DFT results

B2 IrLu by AM05 -> magnetization M 0.00 Bohr magnetons per atom
Al₃Ga₃Ta₂ (P4̄m2) by r2SCAN -> magnetization M 0.00 Bohr magnetons per atom
L12 GaFe₃ by r2SCAN -> magnetization M 1.82 Bohr magnetons per atom
GaCo₂LaC (Cmcm) by r2SCAN -> magnetization M 0.00 Bohr magnetons per atom
SnZn₂CsP₃ (Ama2) by r2SCAN -> magnetization M 0.00 Bohr magnetons per atom
Ni₁₂MnFe₃ (P4/mmm) by PBEsol -> magnetization M 1.20 Bohr magnetons per atom
CsGdCuS3 (Cmcm) by r2SCAN+rVV10 -> magnetization M 0.00 Bohr magnetons per atom
Ca2GdSbO6 (Pc) by r2SCAN -> magnetization M 0.70 Bohr magnetons per atom
ZrCl (R3̄m) by r2SCAN+D4 -> magnetization M 0.00 Bohr magnetons per atom
In₅Pd₄Ce₂ (P2₁/m) by r2SCAN -> magnetization M 0.00 Bohr magnetons per atom
CaMnHf2Se6 (P2/m) by r2SCAN -> magnetization M 0.00 Bohr magnetons per atom
AlB₁₂H₁₂ (P1̄) by r2SCAN+rVV10 -> magnetization M 0.00 Bohr magnetons per atom
Ti2NbC2 (R-3m) by r2SCAN -> magnetization M 0.14 Bohr magnetons per atom
AmAl₂Te₄ (P4/nbm) by r2SCAN+rVV10 -> magnetization M 1.00 Bohr magnetons per atom
Tb₁₄Pb₃Se₂₄ (C2) by r2SCAN+rVV10 (remark: 4f moments left out) -> magnetization M 0.00 Bohr magnetons per atom
BiZnNaSb (I4/mmm) by r2SCAN -> magnetization M 0.00 Bohr magnetons per atom